Computed values

Electrons in Cu₂CdSiS₄ (I-42m, tetragonal) was studied in HSE06 + SOC, where its Seebeck coefficient S at T = 300 K and doping concentration 1e+18 cm⁻³ equals -305 uV/K, its Seebeck coefficient S at T = 300 K and doping concentration 1e+19 cm⁻³ equals -130 uV/K and its Seebeck coefficient S at T = 300 K and doping concentration 1e+20 cm⁻³ equals -35 uV/K.

Electrons in BiMg₂O₂(PO₄) (Cmcm, orthorhombic) was studied in r2SCAN + SOC, where its Seebeck coefficient S at T = 300 K and doping concentration 1e+18 cm⁻³ equals -608 uV/K, its Seebeck coefficient S at T = 300 K and doping concentration 1e+19 cm⁻³ equals -409 uV/K, its Seebeck coefficient S at T = 300 K and doping concentration 1e+20 cm⁻³ equals -213 uV/K and its Seebeck coefficient S at T = 300 K and doping concentration 1e+21 cm⁻³ equals -48 uV/K.

Holes in o-hafnium(IV) oxide (Pca2₁, orthorhombic) was studied in HSE06 + SOC, where its Seebeck coefficient S at T = 300 K and doping concentration 1e+18 cm⁻³ equals 630 uV/K, its Seebeck coefficient S at T = 300 K and doping concentration 1e+19 cm⁻³ equals 433 uV/K, its Seebeck coefficient S at T = 300 K and doping concentration 1e+20 cm⁻³ equals 247 uV/K and its Seebeck coefficient S at T = 300 K and doping concentration 1e+21 cm⁻³ equals 112 uV/K.

Within r2SCAN + SOC, electrons in Ag₂In₂GeSe₆ (Cc, monoclinic) (remark: The undoped crystal's own electrons and holes change the coefficient by 10 μV/K or more up to 10¹⁸ per cm³ at 900 K, and the second set's often at heavier doping and lower temperature too. Those values hang on the gap, and on giving electrons and holes the same relaxation time. r2SCAN usually makes a gap too narrow. HSE06 gives these bands a gap of 1.34 eV) is found to have a Seebeck coefficient S at T = 300 K and doping concentration 1e+18 cm⁻³ of -278 uV/K, a Seebeck coefficient S at T = 300 K and doping concentration 1e+19 cm⁻³ of -112 uV/K and a Seebeck coefficient S at T = 300 K and doping concentration 1e+20 cm⁻³ of -36 uV/K.

Within HSE06 + SOC, holes in Ba₂SrTeO₆ (R-3, rhombohedral) is found to have a Seebeck coefficient S at T = 300 K and doping concentration 1e+18 cm⁻³ of 776 uV/K, a Seebeck coefficient S at T = 300 K and doping concentration 1e+19 cm⁻³ of 578 uV/K, a Seebeck coefficient S at T = 300 K and doping concentration 1e+20 cm⁻³ of 381 uV/K and a Seebeck coefficient S at T = 300 K and doping concentration 1e+21 cm⁻³ of 190 uV/K.

Holes in YbMgNiH₄ (P2₁3, cubic) was studied in r2SCAN + SOC (remark: The undoped crystal's own electrons and holes change the coefficient by 10 μV/K or more up to 10²⁰ per cm³ at 300 K, up to 10²¹ at 600 K and up to 10²¹ at 900 K, and the second set's often at heavier doping and lower temperature too. Those values, of which some even have their sign reversed, hang on the gap, and on giving electrons and holes the same relaxation time. r2SCAN usually makes a gap too narrow. HSE06 gives these bands a gap of 1.86 eV; The holes are so heavy that they may hop rather than move in bands, which the calculation assumes), where its Seebeck coefficient S at T = 300 K and doping concentration 1e+18 cm⁻³ equals -697 uV/K, its Seebeck coefficient S at T = 300 K and doping concentration 1e+19 cm⁻³ equals -509 uV/K, its Seebeck coefficient S at T = 300 K and doping concentration 1e+20 cm⁻³ equals 461 uV/K and its Seebeck coefficient S at T = 300 K and doping concentration 1e+21 cm⁻³ equals 321 uV/K.

Electrons in wurtzite cadmium monosulfide was studied in r2SCAN + SOC, where its Seebeck coefficient S at T = 300 K and doping concentration 1e+18 cm⁻³ equals -263 uV/K, its Seebeck coefficient S at T = 300 K and doping concentration 1e+19 cm⁻³ equals -100 uV/K and its Seebeck coefficient S at T = 300 K and doping concentration 1e+20 cm⁻³ equals -27 uV/K.

Holes in ordered Cd₀.₂Zn₀.₈Se (R3m, rhombohedral) was studied in r2SCAN + SOC, where its Seebeck coefficient S at T = 300 K and doping concentration 1e+18 cm⁻³ equals 437 uV/K, its Seebeck coefficient S at T = 300 K and doping concentration 1e+19 cm⁻³ equals 241 uV/K, its Seebeck coefficient S at T = 300 K and doping concentration 1e+20 cm⁻³ equals 78 uV/K and its Seebeck coefficient S at T = 300 K and doping concentration 1e+21 cm⁻³ equals 31 uV/K.

Electrons in CaTi(SO4)3 (R3c) was studied in r2SCAN + SOC (remark: The electrons are so heavy that they may hop rather than move in bands, which the calculation assumes), where its Seebeck coefficient S at T = 300 K and doping concentration 1e+18 cm⁻³ equals -747 uV/K, its Seebeck coefficient S at T = 300 K and doping concentration 1e+19 cm⁻³ equals -549 uV/K, its Seebeck coefficient S at T = 300 K and doping concentration 1e+20 cm⁻³ equals -350 uV/K and its Seebeck coefficient S at T = 300 K and doping concentration 1e+21 cm⁻³ equals -146 uV/K.

Within HSE06 + SOC, holes in Pb₂O₃ (dilead trioxide) (R-3, rhombohedral) is found to have a Seebeck coefficient S at T = 300 K and doping concentration 1e+18 cm⁻³ of 669 uV/K, a Seebeck coefficient S at T = 300 K and doping concentration 1e+19 cm⁻³ of 471 uV/K, a Seebeck coefficient S at T = 300 K and doping concentration 1e+20 cm⁻³ of 273 uV/K and a Seebeck coefficient S at T = 300 K and doping concentration 1e+21 cm⁻³ of 88 uV/K.

Within r2SCAN + SOC, holes in delafossite PrCuO₂ is found to have a Seebeck coefficient S at T = 300 K and doping concentration 1e+18 cm⁻³ of 665 uV/K, a Seebeck coefficient S at T = 300 K and doping concentration 1e+19 cm⁻³ of 469 uV/K, a Seebeck coefficient S at T = 300 K and doping concentration 1e+20 cm⁻³ of 289 uV/K and a Seebeck coefficient S at T = 300 K and doping concentration 1e+21 cm⁻³ of 180 uV/K.

Electrons in KHTeOF₄ (P2₁, monoclinic) was studied in HSE06 + SOC, where its Seebeck coefficient S at T = 300 K and doping concentration 1e+18 cm⁻³ equals -559 uV/K, its Seebeck coefficient S at T = 300 K and doping concentration 1e+19 cm⁻³ equals -362 uV/K, its Seebeck coefficient S at T = 300 K and doping concentration 1e+20 cm⁻³ equals -176 uV/K and its Seebeck coefficient S at T = 300 K and doping concentration 1e+21 cm⁻³ equals -56 uV/K.

Within HSE06 + SOC, electrons in BaY2ZnO5 (Pnma) is found to have a Seebeck coefficient S at T = 300 K and doping concentration 1e+18 cm⁻³ of -518 uV/K, a Seebeck coefficient S at T = 300 K and doping concentration 1e+19 cm⁻³ of -325 uV/K, a Seebeck coefficient S at T = 300 K and doping concentration 1e+20 cm⁻³ of -164 uV/K and a Seebeck coefficient S at T = 300 K and doping concentration 1e+21 cm⁻³ of -39 uV/K.

Within HSE06 + SOC, electrons in Sc₂VO₄(AsO₄) (I-4m2, tetragonal) is found to have a Seebeck coefficient S at T = 300 K and doping concentration 1e+18 cm⁻³ of -565 uV/K, a Seebeck coefficient S at T = 300 K and doping concentration 1e+19 cm⁻³ of -368 uV/K, a Seebeck coefficient S at T = 300 K and doping concentration 1e+20 cm⁻³ of -182 uV/K and a Seebeck coefficient S at T = 300 K and doping concentration 1e+21 cm⁻³ of -51 uV/K.

Electrons in Pd₃Pb₂S₂ (R-3m, rhombohedral) was studied in r2SCAN + SOC (remark: The undoped crystal's own electrons and holes change the coefficient by 10 μV/K or more up to 10²⁰ per cm³ at 300 K, up to 10²¹ at 600 K and up to 10²¹ at 900 K, and the second set's often at heavier doping and lower temperature too. Those values hang on the overlap, and on giving electrons and holes the same relaxation time. r2SCAN can close a real gap), where its Seebeck coefficient S at T = 300 K and doping concentration 1e+18 cm⁻³ equals -19 uV/K, its Seebeck coefficient S at T = 300 K and doping concentration 1e+19 cm⁻³ equals -20 uV/K, its Seebeck coefficient S at T = 300 K and doping concentration 1e+20 cm⁻³ equals -24 uV/K and its Seebeck coefficient S at T = 300 K and doping concentration 1e+21 cm⁻³ equals -42 uV/K.

Electrons in Tl₂PbMo₂O₈ (R-3m, rhombohedral) was studied in HSE06 + SOC, where its Seebeck coefficient S at T = 300 K and doping concentration 1e+18 cm⁻³ equals -611 uV/K, its Seebeck coefficient S at T = 300 K and doping concentration 1e+19 cm⁻³ equals -413 uV/K, its Seebeck coefficient S at T = 300 K and doping concentration 1e+20 cm⁻³ equals -216 uV/K and its Seebeck coefficient S at T = 300 K and doping concentration 1e+21 cm⁻³ equals -47 uV/K.